First-principles data

Cs2Hg6S7 (P4_2nm) | r2SCAN0 | volume of the unit cell 830.7 Å³ | number of formula units Z 2
CGe4Sn3 (R3m) | revTPSS | volume of the unit cell (hexagonal axes) 573.9 Å³ | number of atoms in the cell 24
Au2Ca3Sr4 (C2/m) | AM05 | volume of the unit cell (18 atoms) 672.4 Å³
LiGdSe2 (R-3m) | GGA-PBEsol | volume of the unit cell (hexagonal axes) 272.3 Å³ | number of formula units Z 3
B8Br2IIr6Pt2 (P-1) | r²SCAN | volume of the unit cell (38 atoms) 734.2 Å³
F4NiRb2 (I4/mmm) | r2SCAN+U | volume of the unit cell 229.2 Å³ | number of formula units Z 2
Zr6GaSi (P-6m2) | GGA-PBEsol | volume of the unit cell (Z = 1) 156.3 Å³
NZr (P6_3/mmc) | LDA | volume of the unit cell (Z = 4) 92.64 Å³
AgP2 (P2_1/c) | SevenNet-0 (machine-learned potential) | volume of the unit cell 226.2 Å³ | number of atoms in the cell 12
Cd2S3Zn (P-3m1) | BEEF-vdW | volume of the unit cell 118.8 Å³ | number of atoms in the cell 6
GeHfO6Si (P2) | SevenNet-l3i5 (machine-learned potential) | volume of the unit cell 165.0 Å³ | number of atoms in the cell 9
Al | LDA | volume of the unit cell (4 atoms) 63.17 Å³ | volume per atom 15.79 Å³
AlAs3Ga2 (P3m1) | GFN1-xTB (tight binding) | volume of the unit cell (Z = 1) 139.3 Å³ | volume per atom 23.21 Å³
Pb2Pt (P31m) | LDA | volume of the unit cell 217.5 Å³ | number of formula units Z 3
B2Al2NAs3 (C2) | GGA-PBEsol | volume of the unit cell 234.1 Å³ | number of formula units Z 2
L12 Al3Sc | HSE06 | volume of the unit cell 68.52 Å³ | number of atoms in the cell 4
Br5STaTl2 (I4mm) | PET-OMAD-S (machine-learned potential) | volume of the unit cell 525.8 Å³ | number of formula units Z 2 | volume per atom 29.21 Å³
La3Pd8Sb4 (Fm-3m) | r²SCAN | volume of the unit cell (120 atoms) 2472 Å³
Ba2BiI (R-3m) | GGA-PBEsol | volume of the unit cell (hexagonal axes) 537.1 Å³ | number of atoms in the cell 12
AuEu3O6 (P-1) | r²SCAN | volume of the unit cell 142.6 Å³ | number of formula units Z 1
LaO3Sc (P-6m2) | r²SCAN | volume of the unit cell 93.39 Å³ | number of atoms in the cell 5
CH3N3O2S (P-1) | rVV10 | volume of the unit cell 223.3 Å³ | number of formula units Z 2 | volume per atom 11.17 Å³
Bi2O2S (I4/mmm) | r2SCAN+rVV10 | volume of the unit cell 174.8 Å³ | number of atoms in the cell 10 | volume per atom 17.48 Å³
FHO (P2_12_12_1) | r2SCAN+D3(BJ) | volume of the unit cell (Z = 4) 105.2 Å³